DFT results

Task: estimate the r2SCAN+rVV10 result for Bi2Te2Se on SnSe2.
Answer: binding energy 13.48 meV/Å², spacing 3.543 Å and interface dipole -0.082 eV